Within r2SCAN+rVV10 with HSE06 band edges, interstitial lithium in beta-TeO2 (space group Pbca, no. 61) (remark: further charges may be stable) is found to have a (+/0) donor level above the valence band of 2.95 eV and a (+/0) donor level below the conduction band of 0.34 eV.
Within HSE06, a substitutional sulfur impurity at the oxygen site in Sc2Se3O9 (space group P6_3/m, no. 176) (crystallographic site 12i, (x, y, z) = (0.17, 0.75, 0.58)) (remark: further charges may be stable) is found to have a (0/2-) transition level above the valence band of 4.43 eV and a (0/2-) transition level below the conduction band of 1.28 eV.
A substitutional carbon impurity at the phosphorus site in ordered In0.875Al0.125P (space group F-43m, no. 216) (site multiplicity 16, Wyckoff letter e, coordinates 0.88 0.88 0.88) was studied in HSE06, where its (0/-) acceptor level above the valence band equals 0.06 eV and its (0/-) acceptor level below the conduction band equals 1.64 eV.
A vacancy on the strontium sublattice in Mg2SrAs2 (space group P-3m1, no. 164) was studied in HSE06, where its (0/-) acceptor level above the valence band equals 0.05 eV, its (0/-) acceptor level below the conduction band equals 1.90 eV, its (-/2-) double acceptor level above the valence band equals 0.20 eV and its (-/2-) double acceptor level below the conduction band equals 1.75 eV.
Within r2SCAN with HSE06 band edges, As vacancy in CoAs2 (space group P21/c) (site 4e at 0.16 0.13 0.83) (remark: further charges may be stable) is found to have a (0/-) acceptor level above the valence band of 0.01 eV and a (0/-) acceptor level below the conduction band of 0.27 eV.
Within r2SCAN with HSE06 band edges, Mg on Ga's site in SrGa2Si2O8 (space group P21/c) (site 4e at 0.43 0.07 0.73) is found to have a (0/-) acceptor level above the valence band of 2.16 eV and a (0/-) acceptor level below the conduction band of 3.81 eV.
Within r²SCAN, interstitial nitrogen in melt-quenched amorphous O-Ti (33.3 at.% Ti, balance O) (averaged over sites) (remark: the same calculation in HSE06 failed its lab check; a learned potential made the glass) is found to have a (0/3-) transition level above the valence band of 2.23 eV.
Ga on Al's site next to Si on Al's site in wurtzite AlN (space group P63mc) was studied in r²SCAN, where its (+/-) transition level above the valence band equals 4.83 eV.
Within r²SCAN, a substitutional chlorine impurity at the sulfur site adjacent to interstitial hydrogen in zincblende ZnS (space group F-43m, no. 216) (remark: Cl_S–H_i(+2) is lower with its parts further apart) is found to have a (2+/0) transition level above the valence band of 0.99 eV.
Interstitial hydrogen in monoclinic ZnSiO3 pyroxene was studied in r2SCAN with HSE06 band edges, where its (+/-) transition level above the valence band equals 4.36 eV and its (+/-) transition level below the conduction band equals 1.19 eV.
A substitutional arsenic impurity at the nitrogen site adjacent to a substitutional zinc impurity at the gallium site in wurtzite GaN was studied in HSE06 (remark: As_N–Zn_Ga(+3) can rearrange into a lower defect; As_N–Zn_Ga can rearrange into a lower defect), where its (3+/+) transition level above the valence band equals 0.20 eV and its (3+/+) transition level below the conduction band equals 3.00 eV.
A vacancy on the oxygen sublattice in Sc2TeO6 (space group P4_2/mnm, no. 136) (crystallographic site 4f, (x, y, z) = (0.29, 0.29, 0)) was studied in r2SCAN with HSE06 band edges (remark: further charges may be stable), where its (2+/+) double donor level above the valence band equals 1.82 eV, its (2+/+) double donor level below the conduction band equals 2.53 eV, its (+/0) donor level above the valence band equals 1.83 eV and its (+/0) donor level below the conduction band equals 2.52 eV.
Within DD-RSH-CAM, a vacancy on the fluorine sublattice in BeLiN2H5F4 (space group Pna2_1, no. 33) (site at -0.0 0.86 0.48, multiplicity 4, Wyckoff letter a) is found to have a (2+/+) double donor level above the valence band of 0.52 eV and a (2+/+) double donor level below the conduction band of 10.66 eV.
Within HSE06, O on P's site in Cd2GeSiP4 (space group I-4) (remark: further charges may be stable) is found to have a (+/-) transition level above the valence band of 0.99 eV and a (+/-) transition level below the conduction band of 1.09 eV.
Within HSE06, a vacancy on the indium sublattice in InGeSe (space group R-3m, no. 166) (remark: further charges may be stable) is found to have a (0/-) acceptor level above the valence band of 0.02 eV and a (0/-) acceptor level below the conduction band of 0.72 eV.
Within r2SCAN+rVV10 with HSE06 band edges, a vacancy on the fluorine sublattice in CH10AlFN2O6P2 (space group Cmcm, no. 63) (remark: further charges may be stable) is found to have a (+/0) donor level above the valence band of 5.33 eV, a (+/0) donor level below the conduction band of 2.01 eV, a (0/-) acceptor level above the valence band of 5.96 eV and a (0/-) acceptor level below the conduction band of 1.38 eV.
Within r2SCAN with HSE06 band edges, Ti on Ta's site in Ba3CdTa2O9 (space group P-3m1) is found to have a (+/-) transition level above the valence band of 1.18 eV and a (+/-) transition level below the conduction band of 3.91 eV.
A substitutional aluminum impurity at the magnesium site in spinel MgY2Se4 was studied in r2SCAN+rVV10 with HSE06 band edges, where its (+/0) donor level above the valence band equals 2.13 eV and its (+/0) donor level below the conduction band equals 0.04 eV.
Within HSE06, O on S's site next to Ti on Mo's site in 2H-MoS2 (space group P63/mmc) is found to have a (0/-) acceptor level above the valence band of 0.22 eV, a (0/-) acceptor level below the conduction band of 1.21 eV, a (-/2-) double acceptor level above the valence band of 0.69 eV and a (-/2-) double acceptor level below the conduction band of 0.74 eV.
Within HSE06, a substitutional scandium impurity at the hafnium site adjacent to a substitutional yttrium impurity at the hafnium site in HfO2 (space group Pca2_1, no. 29) (remark: the host may rearrange around Sc_Hf–Y_Hf(+1); a lower state of Sc_Hf–Y_Hf(+1) may be missing; the host may rearrange around Sc_Hf–Y_Hf(0)) is found to have a (+/0) donor level above the valence band of 0.60 eV and a (+/0) donor level below the conduction band of 5.48 eV.
Cl on O's site in CaTe2O5 (space group P21/c) (site 4e at 0.48 0.61 0.09) was studied in r2SCAN with HSE06 band edges, where its (+/0) donor level above the valence band equals 2.59 eV, its (+/0) donor level below the conduction band equals 2.13 eV, its (0/-) acceptor level above the valence band equals 3.02 eV and its (0/-) acceptor level below the conduction band equals 1.70 eV.
Within r2SCAN+rVV10 with HSE06 band edges, Al on Zn's site in CdZnTe2 (space group I-42d) is found to have a (+/0) donor level above the valence band of 1.86 eV and a (+/0) donor level below the conduction band of 0.01 eV.
A vacancy on the oxygen sublattice in Nb2MgO6 (space group Pbcn, no. 60) (Wyckoff position 8d at (0.08, 0.12, 0.59)) was studied in r2SCAN with HSE06 band edges (remark: further charges may be stable), where its (2+/+) double donor level above the valence band equals 3.57 eV.
Within r2SCAN with HSE06 band edges, Ga vacancy in CuBeGaSe3 (space group Cm) (remark: further charges may be stable) is found to have a (2-/3-) triple acceptor level above the valence band of 1.24 eV and a (2-/3-) triple acceptor level below the conduction band of 0.55 eV.